DFT results

## LaSi10 (P6_3/mmc, hexagonal)
DFT (r2SCAN) results
unit cell volume: 378.6 Å³
number of formula units Z: 2

## Ca2CN2I2 (C2/m, monoclinic)
vdW-DF-C09 results
volume of the conventional unit cell: 342.4 Å³
number of formula units Z: 2

## MnCoGa (I4mm)
PET-OMat-S (machine-learned potential) results
unit-cell volume: 76.56 Å³
number of atoms in the cell: 6
volume per atom: 12.76 Å³

## ZrRhPdAu (Pmmm, orthorhombic)
MACE-MPA-0 (machine-learned potential) results
unit cell volume: 66.48 Å³
number of atoms in the cell: 4

## Na6STeCl2 (C2)
PET-OMat-S (machine-learned potential) results
conventional cell volume (Z = 2): 580.8 Å³

## SrCa2Zn3 (P4/mmm)
DFT-PBEsol results
unit cell volume: 149.7 Å³
number of atoms in the cell: 6
volume per atom: 24.95 Å³

## ZrTiPd2Si2 (P-4m2)
MS1 results
volume of the conventional unit cell: 105.9 Å³
number of formula units Z: 1
volume per atom: 17.64 Å³

## YScInAl (F-43m, cubic)
DFT (r2SCAN) results
unit cell volume: 366.4 Å³
number of atoms in the cell: 16
volume per atom: 22.90 Å³

## LiSO3Cl (C2/m, monoclinic)
r2SCAN+rVV10 results
unit cell volume: 384.0 Å³
number of formula units Z: 4

## La2TiPt4Si3 (P-4m2)
DFT (r2SCAN) results
unit cell volume (Z = 1): 187.0 Å³

## Al2Hf2O7 (C2/m)
DFT-PBEsol results
volume of the conventional unit cell (Z = 2): 267.1 Å³

## Ga3AlO6 (Cm, monoclinic)
DFT (LDA) results
volume of the conventional unit cell: 201.4 Å³
number of formula units Z: 2
volume per atom: 10.07 Å³